Simulation summary

Q: What does DFT (PBEsol) give for HfMoCN (space group P3m1, no. 156)?
A: The ρ$_{0λ}$ averaged over transport directions is 16.05 10⁻¹⁶ Ω m², the basal-plane resistivity scaling figure of merit (ρ$_{0λ}$) is 11.25 10⁻¹⁶ Ω m², the out-of-plane (c-axis) ρλ product is 109.8 10⁻¹⁶ Ω m², the ν (Hill average) is 0.251, the longitudinal sound speed in the polycrystalline material is 6.854 km/s and the transverse elastic wave velocity in the polycrystal is 3.954 km/s.

Q: What does DFT (PBEsol) give for HfWN$_2$ (space group P$\bar{6}$m2, no. 187)?
A: The ρ$_{0λ}$ averaged over transport directions is 43.67 10⁻¹⁶ Ω m², the basal-plane resistivity scaling figure of merit (ρ$_{0λ}$) is 31.85 10⁻¹⁶ Ω m², the out-of-plane (c-axis) ρλ product is 169.8 10⁻¹⁶ Ω m², the ν (Hill average) is 0.232, the longitudinal sound speed in the polycrystalline material is 6.306 km/s and the transverse elastic wave velocity in the polycrystal is 3.725 km/s.

Q: What does r2SCAN meta-GGA give for IrRhAl$_2$ (space group P4/mmm, no. 123) ((1,1) superlattice)?
A: The ρ$_{0λ}$ averaged over transport directions is 20.11 10⁻¹⁶ Ω m², the basal-plane resistivity scaling figure of merit (ρ$_{0λ}$) is 20.12 10⁻¹⁶ Ω m², the out-of-plane (c-axis) ρλ product is 20.10 10⁻¹⁶ Ω m², the ν (Hill average) is 0.291, the longitudinal sound speed in the polycrystalline material is 5.931 km/s and the transverse elastic wave velocity in the polycrystal is 3.221 km/s.

Task: estimate the DFT (PBEsol) result for ZrVC (space group R3m, no. 160).
Answer: ρ$_{0λ}$ averaged over transport directions 9.101 10⁻¹⁶ Ω m², basal-plane resistivity scaling figure of merit (ρ$_{0λ}$) 9.232 10⁻¹⁶ Ω m², out-of-plane (c-axis) ρλ product 8.849 10⁻¹⁶ Ω m², ν (Hill average) 0.339, longitudinal sound speed in the polycrystalline material 6.259 km/s and transverse elastic wave velocity in the polycrystal 3.092 km/s

Task: estimate the DFT (PBEsol) result for HfNbN (space group P3m1).
Answer: ρ$_{0λ}$ averaged over transport directions 30.71 10⁻¹⁶ Ω m², basal-plane resistivity scaling figure of merit (ρ$_{0λ}$) 33.24 10⁻¹⁶ Ω m², out-of-plane (c-axis) ρλ product 26.67 10⁻¹⁶ Ω m², ν (Hill average) 0.279, longitudinal sound speed in the polycrystalline material 5.869 km/s and transverse elastic wave velocity in the polycrystal 3.250 km/s

Q: What does r2SCAN meta-GGA give for Hf$_2$Li (space group I4/mmm, no. 139)?
A: The ρ$_{0λ}$ averaged over transport directions is 17.68 10⁻¹⁶ Ω m², the basal-plane resistivity scaling figure of merit (ρ$_{0λ}$) is 17.25 10⁻¹⁶ Ω m², the out-of-plane (c-axis) ρλ product is 18.61 10⁻¹⁶ Ω m², the ν (Hill average) is 0.244, the longitudinal sound speed in the polycrystalline material is 3.016 km/s and the transverse elastic wave velocity in the polycrystal is 1.754 km/s.